First-principles data

orthorhombic BaHf2O6Pb (Pmm2) / PBEsol / average electron effective mass 0.95 m_e